DFT results

Tl2AgCuCl4 [I-42m]; r2SCAN+rVV10; calculated lowest direct energy gap with spin–orbit effects 0.96 eV
orthorhombic BaAu2SnS4 [C2221, #20]; r2SCAN+rVV10; calculated lowest direct energy gap with spin–orbit effects 1.25 eV
rhombohedral CaSc2HfO6 [R3, #146]; r²SCAN; calculated lowest direct energy gap with spin–orbit effects 5.11 eV
orthorhombic RbHg2I [Cmcm, #63]; r2SCAN+rVV10; calculated lowest direct energy gap with spin–orbit effects 1.89 eV